Within r²SCAN+rVV10, rock-salt potassium iodide is found to have an E(VB) − E(VB−1) of 0.00 eV.